* Sr$_2$Ni$_2$As$_2$N (C2/m): r2SCAN-L (remark: doubtful: it includes the strain energy of another functional's geometry) E$_f$ -0.74 eV/atom
* α-PbO2-type germanium dioxide (Pbcn), Ge-site Al: r2SCAN with HSE06 band edges (remark: further charges may be stable) no-phonon line energy for electron trapping by the defect in charge state 0 2.73 eV, E$_{rel}$ (e⁻ capture at q = 0) 1.19 eV, average phonon energy for electron capture in charge state 0 67 meV, lower bound on the HR factor for electron capture at charge 0 17.8, classical barrier height E$_b$ for radiationless electron capture at defect charge 0 0.49 eV, PL band maximum ħω_max for radiative capture of a CBM electron in charge state 0 1.54 eV